Calculated properties

Crystal & Space group & Case & Functional & Result & measured \\
\hline
TlSr4Fe2O9 & No. 42 & - & r2SCAN+U & distance between the nearest iron and oxygen atoms 1.90 Å; distance between the nearest thallium and oxygen atoms 2.09 Å; distance between the nearest strontium and oxygen atoms 2.50 Å & - \\
h-BN & No. 194 & B on the N site next to a Mg-for-B substitution & r2SCAN & transition level ε(+2/+1) measured from the VBM 1.50 eV; transition level ε(+1/0) measured from the VBM 2.10 eV; transition level ε(0/-1) measured from the VBM 2.45 eV & - \\
PdTiF6 & No. 148 & - & HSE06 & optical dielectric constant 2.75; real part of the refractive index 1.66; optical anisotropy Δn 0.040; R (below Eg) 0.061; optical polarizability 9.51 Å³ per formula unit & - \\
Cs2GdYO4 & P-3m1 & - & r2SCAN & ⟨V_Bader⟩(Cs) 28.7 Å^3; ⟨V_Bader⟩(Gd) 15.1 Å^3; ⟨V_Bader⟩(Y) 13.2 Å^3; ⟨V_Bader⟩(O) 16.1 Å^3 & - \\
CrNi4 & I4/m & - & r2SCAN & N(EF) 1.38 per eV per atom & - \\
Si & - & - & r2SCAN & hydrostatic pressure coefficient of the energy gap -18.2 meV/GPa; computed derivative of the band gap with respect to ln V 1.76 eV; computed direct band gap deformation potential ∂Eg,dir/∂ln V -0.42 eV; modulus of hydrostatic compression 97.0 GPa & pressure slope of the gap -14.1 meV/GPa (diamond, 300 K), bulk modulus 97.9 GPa (diamond anvil XRD) \\
HgSbAs & No. 160 & - & rev-vdW-DF2 & volumetric mass density 7.42 g/cc; decomposition energy ΔEd (compound minus competing phases) 60 meV per atom; total density of states (TDOS) at EF 0.17 per eV per atom & - \\
Y2(SeO3)3 & No. 176 & - & r2SCAN & shear modulus μ 6.0 GPa; Young's modulus E 15.5 GPa; Poisson's coefficient ν 0.28; volumetric mass density 3.57 g/cc; modulus of hydrostatic compression 10.4 GPa; universal elastic anisotropy (AU) 3.4 & - \\